Simulation summary

Crystal  Symmetry  Case  experiment  Functional  Result
Ge4S2Se5Te  P3m1  -  -  r²SCAN+D3(BJ)  min. optical phonon freq. at Γ (imag. as negative) 13.92 cm⁻¹
ScCu₂YO₄  P-3m1  -  -  r²SCAN+D3(BJ)-ATM  min. optical phonon freq. at Γ (imag. as negative) 42.65 cm⁻¹; orientationally averaged electronic relative permittivity εr,∞ 5.101; orientationally averaged refractive index in the long-wavelength limit 2.259; double refraction (ne − no) -0.173
Co₂GaGe₂  P-3m1  -  -  DFT (PBEsol)  min. optical phonon freq. at Γ (imag. as negative) 139.5 cm⁻¹
InN  F-43m  -1.6% biaxial strain in the (001) plane  -  PET-OMat-S+D3(BJ) (machine-learned potential)  min. optical phonon freq. at Γ (imag. as negative) 452.1 cm⁻¹
MgHg₃ZnTe₅  R3m  uniaxial strain ε = -1.2% along [11-20]  -  r2SCAN meta-GGA  min. optical phonon freq. at Γ (imag. as negative) 16.39 cm⁻¹
FeCo₉Ni₂  P3m1  -  -  DFT (PBEsol)  min. optical phonon freq. at Γ (imag. as negative) 39.52 cm⁻¹
Hf2In2N  R-3m  -  -  PET-OMAD-S (machine-learned potential)  min. optical phonon freq. at Γ (imag. as negative) 66.32 cm⁻¹
orthorhombic Ag₃Sn  -  -  -  r2SCAN meta-GGA  min. optical phonon freq. at Γ (imag. as negative) 61.23 cm⁻¹
SrZn₂  P6/mmm  -  -  SevenNet-0 (machine-learned potential)  min. optical phonon freq. at Γ (imag. as negative) 62.76 cm⁻¹
Sn₃Si₅  R3m  pressurized to 2 GPa  -  r2SCAN meta-GGA  min. optical phonon freq. at Γ (imag. as negative) 49.62 cm⁻¹
Cs₃MoO₃F₃  R3  -  -  PET-MAD-S 1.6+D3(BJ) (machine-learned potential)  min. optical phonon freq. at Γ (imag. as negative) 45.43 cm⁻¹
Ga₅PAs₄  Imm2  -  GaP0.2As0.8 (alloy, F-43m): thermal conductivity 0.2 W/(cm K) (polycrystal, 273 K, Te-, Se- or Si-doped, n = 2-4e18 cm-3)  PET-MAD-S 1.6 (machine-learned potential)  min. optical phonon freq. at Γ (imag. as negative) 65.87 cm⁻¹; direction-averaged lattice contribution to the thermal conductivity at 300 K 27.55 W/(m K); mean phonon thermal conductivity κph at 300 K, excluding phonon-isotope scattering 28.04 W/(m K)